Calculated properties

When the (100) surface of L12 TaCo3 in Pm-3m (ending in 2 Co over TaCo) is calculated with r2SCAN, the work function Φ is 4.3 eV.

We ran r2SCAN+rVV10 on the (110) surface of V3Ir in Fm-3m (10.5 Å film) and found that its work function Φ is 4.9 eV.

We ran r2SCAN on the (001) CaAu2 surface in Imma (outermost layer 2 Au, subsurface Ca) and found that its work function Φ is 4.4 eV.

We ran r2SCAN on the (105) Y2BC2 surface in I4/mmm and found that its work function Φ is 2.9 eV.